Calculated properties

According to HSE, TaAsO4 (Pnna) has a volume per atom of 13.3 Å^3/atom. At the r²SCAN level, Mg3BaGeN4 (Cm) (600 K) shows a median phonon MFP for thermal transport of 17 nm, a median phonon group velocity (heat-carrying modes) of 3.0 km/s and a median relaxation time τ of the heat carriers of 5.8 ps. At the r²SCAN level, Cu2Mn3TiS8 (R-3m) shows a magnetization of 0.52 T and a P(EF) of 99 %. According to r2SCAN+rVV10, InNa3Cl6 (P-31c) has a formation energy relative to the convex hull of 0.0 meV atom⁻¹, a cohesive energy of the solid of 3.27 eV atom⁻¹ and a density of 2.65 g/cm^3. At the r²SCAN level, Bi3Au8Sr (R3m) (remark: metallic, and in good metals electrons carry most of the heat) shows a bulk modulus divided by modulus of rigidity of 4.19, a longitudinal sound velocity of 2.93 km/s, a speed of sound (transverse waves) of 1.25 km/s, a Debye-averaged speed of sound of 1.41 km/s, a θ_Debye of 150 K and a κL,min of 0.39 W/m-K. According to r2SCAN+rVV10, R-3m YOF(0001) on R-3m CaUO4(01-12) has a W_sep of 1.31 J/m2, a minimum interfacial distance of 2.29 Å and an interface dipole of 0.377 eV. At the r2SCAN+rVV10 shifted to the HSE06 gap level, PtKCsH2 (R3m) shows a n∞ of 1.91, an optical permittivity ε_opt of 3.63, an index of refraction at 589 nm of 2.02, a Δn (long-wavelength limit) of 0.105, a birefringence at a wavelength of 589 nm of 0.165 and an Abbe number (νd) of 10. According to PET-OMAD-S+D3(BJ) (machine-learned potential), InSbSSe2 (P3m1) (+4.5% shear strain between [11-20] and [1-100]) (remark: without LO-TO splitting) has a highest phonon wavenumber at q = 0 (without LO–TO splitting) of 238 cm⁻¹. At the r2SCAN with spin–orbit coupling level, ordered Ga0.25Al0.75Sb (P-43m) shows a valence-band ΔSO of 0.67 eV, an energy separation of the spin-split valence bands of 0.00 meV and a spin-orbit-induced spin splitting in the conduction band of 0.00 meV. According to r2SCAN+rVV10, PdBa6P (C2/m) has a cohesive energy of the solid of 3.15 eV atom⁻¹ and a density of 3.83 g/cm^3. At the r2SCAN+rVV10 shifted to the HSE06 gap level, CuPO3 (Pbcm) shows an E_onset (direct absorption, α = 1/μm) of 4.10 eV, a calculated blueshift of the absorption onset from the bandgap of 0.73 eV, an E_onset (direct absorption, α = 10/μm) of 5.06 eV, a direct contribution to the absorption coefficient at 589 nm of 0.00 per μm and an ideal solar conversion efficiency of a 0.5 micron thick PV cell without phonon-assisted absorption of 0.1 %. At the Boltzmann transport with scattering in proportion to the density of states (r2SCAN's bands fitted to HSE06's, with spin-orbit coupling) level, AlCdSbTe (R3m) (temperature: 600, bands: hse06, doping: 19) shows a Seebeck coefficient at 600 K and an electron concentration of 10¹⁹ cm⁻³ (scattering rate proportional to the DOS) of -72 μV/K and a Seebeck coefficient at 600 K and a hole concentration of 10¹⁹ cm⁻³ (scattering rate proportional to the DOS) of 202 μV/K. According to r2SCAN+rVV10 with HSE06 band edges, Sm on Sb's site in SbAsSe3 (Pnma) (in the growth that favours it most) (remark: further charges may be stable) has an E_form (EF at midgap) of 0.72 eV. According to r²SCAN, CuPd (R-3m) has an ωp of 6.66 eV, a vF,rms of 7.03 ×10⁵ m/s, a figure of merit ρ0λ of 8.51 ×10⁻¹⁶ Ω m², a plasma frequency along the direction where it is lowest of 5.95 eV, a plasma frequency along the direction where it is highest of 6.99 eV and a resistivity–mean free path product along the best axis of 7.31 ×10⁻¹⁶ Ω m². According to r²SCAN, the Ag2SrSi2(101) surface (I4/mmm) (terminated by a half-occupied layer of Sr, with Ag beneath) has an outward shift δz of outer Sr atoms with respect to mid-slab of -0.21 Å. At the HSE level, CuCe4OS6 (P6_3mc) shows a calculated band gap Eg of 0.28 eV. According to r2SCAN with spin–orbit coupling, SrFeRhSi2 (I-4m2) has a magnetic anisotropy constant K of 0.26 MJ/m³ and an anisotropy energy E_ani of 0.14 meV per magnetic atom. At the r²SCAN level, Au3O8C2 (P2_1/c) shows a phonon contribution to the Helmholtz free energy (T = 50 K) of 92 meV atom⁻¹, a phonon contribution to the Helmholtz free energy (T = 100 K) of 89 meV atom⁻¹, a phonon contribution to the Helmholtz free energy (T = 200 K) of 78 meV atom⁻¹, a phonon contribution to the Helmholtz free energy (T = 298 K) of 61 meV atom⁻¹, a phonon contribution to the Helmholtz free energy (T = 600 K) of -25 meV atom⁻¹ and a phonon contribution to the Helmholtz free energy (T = 1000 K) of -189 meV atom⁻¹. According to HSE, Pt9NiCo2 (P4/mmm) has a calculated band gap Eg of 0.00 eV. According to r2SCAN+U+rVV10, CrTlNa2Br6 (R3) has an absolute value of the spin moment μS at the Cr site (SOC included) of 2.94 μB and a total spin mag. moment incl. SO coupling of 3.00 μB per formula unit. According to r2SCAN0, FeBaS2O8 (P-3m1) (+1.5% strain along the [0001] axis, no transverse cell relaxation) has a highest spin moment of any atom of 3.683 μB. At the r²SCAN level, Ti4SiP (P4/mcc) shows an ωp of 3.09 eV, a vF,rms of 3.38 ×10⁵ m/s, a figure of merit ρ0λ of 18.5 ×10⁻¹⁶ Ω m², a plasma frequency along the direction where it is lowest of 2.11 eV, a plasma frequency along the direction where it is highest of 4.45 eV and a resistivity–mean free path product along the best axis of 9.92 ×10⁻¹⁶ Ω m². According to r2SCAN+DMFT at 600 K, Ti7Al2O15 (C2/m) has a sensitivity of the electrical resistivity to a factor-of-ten decrease in the assumed scattering rate of 65 %. According to r²SCAN, Sr2CuNiN2 (Pmmm) has a R(450 nm) of 26 %, a R(550 nm) of 26 %, a R(633 nm) of 26 % and a R(650 nm) of 27 %. At the r²SCAN level, BaNiIrGa (R3m) shows a ΔHf of -0.36 eV atom⁻¹. According to r²SCAN, Zn2Ca2Sr (Cmmm) has a CIELAB lightness L* of 88, a CIELAB a* of 0.00, a CIE 1976 b* coordinate of 6 and a colour coordinate C* (CIELAB) of 6. According to r2SCAN+rVV10, ordered Mg0.5Cd0.5GeAs2 (I-4) has a mn* parallel to the (001) plane of 0.078 m₀ and an electron effective mass along [001] of 0.076 m₀. At the r²SCAN level, a Mn-on-Pt substitution in NiAs-type SnPt (Mn doping level: 25%) shows a D(E) averaged from about 0.4 eV below to about 0.4 eV above EF of 0.380 states/eV per atom, a spin polarisation in the vicinity of the Fermi level of 0.95 %, a total magnetic moment per cell of 3.423 μB and a highest spin moment of any atom of 3.794 μB. At the r2SCAN+U level, MoLuO4 (C2/c) shows an electron effective mass m* of 1.20 m₀. According to a dielectric-dependent hybrid with spin–orbit coupling, a β-Al0.75Ga1.25O3/β-Al0.25Ga1.75O3 heterostructure, strained to β-Al0.75Ga1.25O3 (001) (remark: this method failed a lab check: barrier for holes) has a VBM of β-Al0.75Ga1.25O3 relative to β-Al0.25Ga1.75O3 of -0.058 eV. According to r²SCAN, Ba3Au2Al4 (C2/m) has an average Bader charge of Ba of 1.17 e, an average Bader charge of Au of -2.47 e and an average Bader charge of Al of 0.36 e. According to DFT-LDA, Ruddlesden-Popper SnBa2O4 (I4/mmm) (+4.5% shear, axes [001] and [100]) has a lowest optical-branch frequency at the BZ center (negative for an imaginary mode) of 96.58 cm⁻¹.